First-principles data

1. CsRbSn2Bi2 (space group P-6m2, No. 187): PET-MAD, harmonic (on a structure that the potential relaxed and DFT didn't) upper-to-lower edge frequency ratio of the lowest phonon band gap (machine-learning potential, 1 if no gap) 1.33, zero-point energy from a machine-learned potential 13.9 meV/atom, vibrational entropy at 298 K from a machine-learning potential 323.4 J/(mol K), lattice specific heat Cv at 298 K (harmonic phonons, ML potential) 147.6 J/(mol K)
2. ordered Ge0.75Sn0.25 (space group P-4m2, No. 115): DFT-PBEsol minimum optical phonon frequency ω_min at the Γ point (imaginary modes negative) 61.65 cm-1, direction-averaged CLTE at 300 K 6.312 ppm/K, mode-averaged Grüneisen parameter at T = 300 K 0.731, Cp (300 K) 23.62 J/(mol K), absolute entropy at 298.15 K 35.90 J/(mol K)
3. Pr2MgAu4Hg2 (space group R-3m): PBEsol, quasi-harmonic to first order, at constant pressure, with the electrons' part, if any isobaric heat capacity Cp at 300 K (PBEsol) 229.5 J/(mol K)
4. BeHfF6 (space group P1, No. 1): PBEsol, harmonic, at constant volume harmonic lattice specific heat at 298 K computed with the PBEsol functional 153.6 J/(mol K)
5. TiNbC2 (space group P4/mmm): PET-OMAD-S (machine-learned potential) direction-averaged CLTE at 300 K 7.074 ppm/K, mode-averaged Grüneisen parameter at T = 300 K 1.910, Cp (300 K) 72.80 J/(mol K), absolute entropy at 298.15 K 61.12 J/(mol K)
6. NiBe (space group Pm-3m, No. 221): PET-OMAD-S (machine-learned potential) direction-averaged CLTE at 300 K 10.66 ppm/K, mode-averaged Grüneisen parameter at T = 300 K 1.515, Cp (300 K) 39.66 J/(mol K), absolute entropy at 298.15 K 36.26 J/(mol K)
7. anti-CdI2-type Ta2C, at 3 GPa: DFT-PBEsol absolute entropy at 298.15 K 71.28 J/(mol K) [experimental value: Ta2C (α, hexagonal, P-3m1) at ambient pressure: standard entropy = 81.6 J/(mol K) (298 K)]
8. Ga2SiO5 (space group P-1, No. 2): a learned potential, harmonic, at constant volume, on a structure that the potential relaxed and DFT didn't lattice specific heat Cv at 298 K (harmonic phonons, ML potential) 132.8 J/(mol K)